Computed values

The (112̄0) face of hexagonal CaAuAs (P6₃mc, no. 186) (11.0 Å film) was studied in HISS (remark: doubtful: it includes the strain energy of another functional's geometry), where its γ_surf equals 0.60 J m⁻².